1. C$_{10}$H$_6$Br$_6$N$_2$O$_2$ [P-1, No. 2]: SevenNet-0+D3(BJ) (machine-learned potential) (remark: doubtful: it relaxed to a cell whose proportions differ from the given one's by over 8%) unit cell volume 392.8 Å³, number of formula units Z 1